HSE06 gives Ti<sub>6</sub>RhPd intermetallic in #200 a unit-cell volume (Z = 1) of 125.8 Å³.

PBEsol predicts that Ba<sub>2</sub>H<sub>3</sub>Br in #164 has a cell volume V of 125.3 Å³ and a number of formula units Z of 1.